At the r²SCAN level, AcCeSbO2 (I4mm) shows an E_hull of 9 meV/atom, an atomisation energy per atom of 6.06 eV atom⁻¹, a total DOS at the Fermi energy of 0.50 per eV per atom, a Sommerfeld parameter γ from the bare DOS at EF of 5.85 mJ/(mol K²), a mass density of 7.58 g/cm^3 and a formation enthalpy with spin-orbit coupling of -2.921 eV atom⁻¹.
According to r²SCAN+rVV10, Ba6PtSb2 (P-62m) has an E_hull of 94 meV/atom, an atomisation energy per atom of 3.67 eV atom⁻¹, a total DOS at the Fermi energy of 0.89 per eV per atom, a Sommerfeld parameter γ from the bare DOS at EF of 18.81 mJ/(mol K²), a mass density of 5.98 g/cm^3 and a formation enthalpy with spin-orbit coupling of -0.880 eV atom⁻¹.
According to r²SCAN, Zn6RhNi5 (Cmmm) has an E_hull of 5 meV/atom, an atomisation energy per atom of 3.42 eV atom⁻¹, a total DOS at the Fermi energy of 0.39 per eV per atom, a Sommerfeld parameter γ from the bare DOS at EF of 10.9 mJ/(mol K²) and a mass density of 9.19 g/cm^3.
At the r²SCAN+rVV10 level, Au2AcRbSb2 (P-3m1) shows an E_hull of 0.0 meV/atom, an atomisation energy per atom of 3.83 eV atom⁻¹, a total DOS at the Fermi energy of 0.15 per eV per atom, a Sommerfeld parameter γ from the bare DOS at EF of 2.10 mJ/(mol K²), a mass density of 8.49 g/cm^3 and a formation enthalpy with spin-orbit coupling of -0.851 eV atom⁻¹.
At the r²SCAN+rVV10 level, Sn6PTe3Se2 (C2/m) shows an E_hull of 46 meV/atom, an atomisation energy per atom of 3.37 eV atom⁻¹, a total DOS at the Fermi energy of 0.31 per eV per atom, a Sommerfeld parameter γ from the bare DOS at EF of 8.8 mJ/(mol K²), a mass density of 6.35 g/cm^3 and a formation enthalpy with spin-orbit coupling of -0.256 eV atom⁻¹.
According to r²SCAN, HgPd6V (P4/mmm) has an E_hull of 0.0 meV/atom, an atomisation energy per atom of 3.97 eV atom⁻¹, a total DOS at the Fermi energy of 0.61 per eV per atom, a Sommerfeld parameter γ from the bare DOS at EF of 11.60 mJ/(mol K²), a mass density of 12.08 g/cm^3 and a formation enthalpy with spin-orbit coupling of -0.261 eV atom⁻¹.
According to r²SCAN, AuLaCa (P-62m) has an E_hull of 71 meV/atom, an atomisation energy per atom of 3.71 eV atom⁻¹, a total DOS at the Fermi energy of 1.04 per eV per atom, a Sommerfeld parameter γ from the bare DOS at EF of 7.35 mJ/(mol K²), a mass density of 7.07 g/cm^3 and a formation enthalpy with spin-orbit coupling of -0.595 eV atom⁻¹.
At the r²SCAN+rVV10 level, Pb2AgCl6 (P42/mnm) shows an E_hull of 86 meV/atom, an atomisation energy per atom of 3.00 eV atom⁻¹, a total DOS at the Fermi energy of 0.61 per eV per atom, a Sommerfeld parameter γ from the bare DOS at EF of 12.96 mJ/(mol K²), a mass density of 4.66 g/cm^3 and a formation enthalpy with spin-orbit coupling of -1.015 eV atom⁻¹.
At the r²SCAN level, AlCuMn2 (P4mm) shows an E_hull of 67 meV/atom, an atomisation energy per atom of 3.64 eV atom⁻¹, a total DOS at the Fermi energy of 0.41 per eV per atom, a Sommerfeld parameter γ from the bare DOS at EF of 3.84 mJ/(mol K²) and a mass density of 6.18 g/cm^3.
According to r²SCAN, Zn2Y4S (C2/m) has an E_hull of 24 meV/atom, an atomisation energy per atom of 4.06 eV atom⁻¹, a total DOS at the Fermi energy of 0.49 per eV per atom, a Sommerfeld parameter γ from the bare DOS at EF of 8.05 mJ/(mol K²) and a mass density of 4.97 g/cm^3.
At the r²SCAN level, CrGe2 (Pnma) shows an E_hull of 133 meV/atom, an atomisation energy per atom of 3.62 eV atom⁻¹, a total DOS at the Fermi energy of 0.32 per eV per atom, a Sommerfeld parameter γ from the bare DOS at EF of 2.28 mJ/(mol K²) and a mass density of 7.04 g/cm^3.
At the r²SCAN level, Pt5Ni7 (C2/m) shows an E_hull of 38 meV/atom, an atomisation energy per atom of 5.16 eV atom⁻¹, a total DOS at the Fermi energy of 0.83 per eV per atom, a Sommerfeld parameter γ from the bare DOS at EF of 23.4 mJ/(mol K²), a mass density of 14.95 g/cm^3 and a formation enthalpy with spin-orbit coupling of -0.075 eV atom⁻¹.
According to r²SCAN, Sr2AuGe2Si (Fmmm) has an E_hull of 2 meV/atom, an atomisation energy per atom of 3.95 eV atom⁻¹, a total DOS at the Fermi energy of 0.13 per eV per atom, a Sommerfeld parameter γ from the bare DOS at EF of 1.92 mJ/(mol K²), a mass density of 6.16 g/cm^3 and a formation enthalpy with spin-orbit coupling of -0.720 eV atom⁻¹.
According to r²SCAN, Zn5Ni (P-62m) has an E_hull of 58 meV/atom, an atomisation energy per atom of 2.12 eV atom⁻¹, a total DOS at the Fermi energy of 0.30 per eV per atom, a Sommerfeld parameter γ from the bare DOS at EF of 4.32 mJ/(mol K²) and a mass density of 8.19 g/cm^3.
At the r²SCAN level, CrB-type PtZr shows an E_hull of 0.0 meV/atom, an atomisation energy per atom of 6.89 eV atom⁻¹, a total DOS at the Fermi energy of 0.38 per eV per atom, a Sommerfeld parameter γ from the bare DOS at EF of 1.80 mJ/(mol K²), a mass density of 12.42 g/cm^3 and a formation enthalpy with spin-orbit coupling of -1.199 eV atom⁻¹. In experiments on it, the formation enthalpy is -190 kJ/mol.
At the r²SCAN level, Al3IrRh2Zr3 (P-62m) shows an E_hull of 28 meV/atom, an atomisation energy per atom of 6.03 eV atom⁻¹, a total DOS at the Fermi energy of 0.61 per eV per atom, a Sommerfeld parameter γ from the bare DOS at EF of 12.87 mJ/(mol K²), a mass density of 8.05 g/cm^3 and a formation enthalpy with spin-orbit coupling of -0.933 eV atom⁻¹.
According to r²SCAN, Bi2AgPd8 (C2/m) has an E_hull of 38 meV/atom, an atomisation energy per atom of 3.82 eV atom⁻¹, a total DOS at the Fermi energy of 0.39 per eV per atom, a Sommerfeld parameter γ from the bare DOS at EF of 10.1 mJ/(mol K²), a mass density of 12.18 g/cm^3 and a formation enthalpy with spin-orbit coupling of -0.126 eV atom⁻¹.
According to r²SCAN, In4NiCa (Pmma) has an E_hull of 59 meV/atom, an atomisation energy per atom of 3.06 eV atom⁻¹, a total DOS at the Fermi energy of 0.37 per eV per atom, a Sommerfeld parameter γ from the bare DOS at EF of 5.22 mJ/(mol K²) and a mass density of 6.87 g/cm^3.
According to r²SCAN, Sn2CuCa (Cmcm) has an E_hull of 19 meV/atom, an atomisation energy per atom of 3.52 eV atom⁻¹, a total DOS at the Fermi energy of 0.27 per eV per atom, a Sommerfeld parameter γ from the bare DOS at EF of 2.52 mJ/(mol K²), a mass density of 5.91 g/cm^3 and a formation enthalpy with spin-orbit coupling of -0.398 eV atom⁻¹.
At the r²SCAN level, ZnPd3Mg4 (P4/mmm) shows an E_hull of 21 meV/atom, an atomisation energy per atom of 3.15 eV atom⁻¹, a total DOS at the Fermi energy of 0.31 per eV per atom, a Sommerfeld parameter γ from the bare DOS at EF of 5.84 mJ/(mol K²) and a mass density of 6.22 g/cm^3.
At the r²SCAN level, Li2AgNpS4 (P2/m) shows an E_hull of 64 meV/atom, an atomisation energy per atom of 4.03 eV atom⁻¹, a total DOS at the Fermi energy of 0.23 per eV per atom, a Sommerfeld parameter γ from the bare DOS at EF of 4.40 mJ/(mol K²), a mass density of 5.28 g/cm^3 and a formation enthalpy with spin-orbit coupling of -1.254 eV atom⁻¹.
According to r²SCAN, Al4AgCu3Ca2 (P-4m2) has an E_hull of 86 meV/atom, an atomisation energy per atom of 3.57 eV atom⁻¹, a total DOS at the Fermi energy of 0.48 per eV per atom, a Sommerfeld parameter γ from the bare DOS at EF of 11.3 mJ/(mol K²) and a mass density of 4.39 g/cm^3.
At the r²SCAN level, Ru2CaSiC (Cmcm) shows an E_hull of 4 meV/atom, an atomisation energy per atom of 5.85 eV atom⁻¹, a total DOS at the Fermi energy of 0.66 per eV per atom, a Sommerfeld parameter γ from the bare DOS at EF of 7.80 mJ/(mol K²) and a mass density of 6.21 g/cm^3.
At the r²SCAN level, ZnIrTi6 (Amm2) shows an E_hull of 52 meV/atom, an atomisation energy per atom of 4.91 eV atom⁻¹, a total DOS at the Fermi energy of 0.78 per eV per atom, a Sommerfeld parameter γ from the bare DOS at EF of 14.64 mJ/(mol K²), a mass density of 7.02 g/cm^3 and a formation enthalpy with spin-orbit coupling of -0.326 eV atom⁻¹.
According to r²SCAN+rVV10, RhBi4 (P4/nbm) has an E_hull of 57 meV/atom, an atomisation energy per atom of 3.28 eV atom⁻¹, a total DOS at the Fermi energy of 0.55 per eV per atom, a Sommerfeld parameter γ from the bare DOS at EF of 6.50 mJ/(mol K²), a mass density of 11.58 g/cm^3 and a formation enthalpy with spin-orbit coupling of -0.040 eV atom⁻¹. In experiments on RhBi4 (α, Ia-3d), the density is 11 g/cm³ (X-ray).
At the r²SCAN level, FeV3 (P4/mmm) shows an E_hull of 0.0 meV/atom, an atomisation energy per atom of 4.75 eV atom⁻¹, a total DOS at the Fermi energy of 0.65 per eV per atom, a Sommerfeld parameter γ from the bare DOS at EF of 6.12 mJ/(mol K²) and a mass density of 6.80 g/cm^3.
At the r²SCAN+rVV10 level, Sn3SbAs2 (Fmm2) shows an E_hull of 22 meV/atom, an atomisation energy per atom of 3.27 eV atom⁻¹, a total DOS at the Fermi energy of 0.29 per eV per atom, a Sommerfeld parameter γ from the bare DOS at EF of 4.08 mJ/(mol K²), a mass density of 6.62 g/cm^3 and a formation enthalpy with spin-orbit coupling of -0.044 eV atom⁻¹.
According to r²SCAN, Ag2LiGe (Fm-3m) has an E_hull of 48 meV/atom, an atomisation energy per atom of 2.91 eV atom⁻¹, a total DOS at the Fermi energy of 0.24 per eV per atom, a Sommerfeld parameter γ from the bare DOS at EF of 2.28 mJ/(mol K²) and a mass density of 7.62 g/cm^3.
According to r²SCAN, Ir4WNb3 (Pmmm) has an E_hull of 23 meV/atom, an atomisation energy per atom of 7.49 eV atom⁻¹, a total DOS at the Fermi energy of 0.69 per eV per atom, a Sommerfeld parameter γ from the bare DOS at EF of 12.96 mJ/(mol K²), a mass density of 16.37 g/cm^3 and a formation enthalpy with spin-orbit coupling of -0.513 eV atom⁻¹.
At the r²SCAN level, PtSr6Ba8 (R-3) shows an E_hull of 10 meV/atom, an atomisation energy per atom of 2.35 eV atom⁻¹, a total DOS at the Fermi energy of 0.85 per eV per atom, a Sommerfeld parameter γ from the bare DOS at EF of 30.1 mJ/(mol K²), a mass density of 3.38 g/cm^3 and a formation enthalpy with spin-orbit coupling of -0.156 eV atom⁻¹.
According to r²SCAN, FeY6Ge2 (P-62m) has an E_hull of 65 meV/atom, an atomisation energy per atom of 4.61 eV atom⁻¹, a total DOS at the Fermi energy of 0.48 per eV per atom, a Sommerfeld parameter γ from the bare DOS at EF of 10.17 mJ/(mol K²) and a mass density of 5.28 g/cm^3.
According to r²SCAN, MgY2La5 (Fmm2) has an E_hull of 33 meV/atom, an atomisation energy per atom of 3.71 eV atom⁻¹, a total DOS at the Fermi energy of 1.17 per eV per atom, a Sommerfeld parameter γ from the bare DOS at EF of 22.00 mJ/(mol K²) and a mass density of 5.36 g/cm^3.